Calculated properties

Cu2ZrF8 in I222 by r2SCAN shifted to the HSE06 gap -> n(0) 1.52, electronic part of the relative permittivity (ε$_{el}$) 2.32, refractive index at 589 nm 1.53, double refraction at long wavelengths 0.037, double refraction for 589 nm light 0.039, Abbe value 73
In2Se2S in I41md by r2SCAN and r2SCAN+rVV10 -> highest polar LO phonon frequency 359 cm⁻¹
triclinic C$_{13}$H$_{14}$FeO$_5$ in P$\bar{1}$, No. 2 by r2SCAN+rVV10 -> principal EFG component V$_{zz}$ at the Fe site -7.33 ×10²¹ V/m², EFG asymmetry parameter η at the Fe site 0.56
SrZnTi2O6 in C2/c, (001) surface, ending in half a plane of O over half a plane of O, Ti, O, SrZn, O, Ti, 2 O, 2 O and Ti by r²SCAN -> surface energy per unit area 0.84 J m⁻²
tetragonal ScRh$_2$NiB in P4/mmm, No. 123 by PET-OMat-S (machine-learned potential) -> mean atomic volume 13.3 Å^3/atom
Ni6GaAs in P4/mmm by r²SCAN -> formation energy per atom -0.22 eV/atom
Pd2ZrIn in P63/mmc by r²SCAN -> DOS at the Fermi level 0.61 per eV per atom
monoclinic HgCdTe$_2$ in Cm, No. 8, electrons as charge carriers by r2SCAN + spin-orbit coupling (remark: The undoped crystal's own electrons and holes change the coefficient by 10 μV/K or more up to 10¹⁸ per cm³ at 600 K and up to 10¹⁸ at 900 K, and the second set's often at heavier doping and lower temperature too. Those values hang on the gap, and on giving electrons and holes the same relaxation time. r2SCAN usually makes a gap too narrow. HSE06 gives these bands a gap of 0.46 eV) -> Seebeck coefficient at 900 K and a carrier concentration of 1e+18 cm⁻³ -92 μV/K, Seebeck coefficient at 900 K and a carrier concentration of 1e+19 cm⁻³ -106 μV/K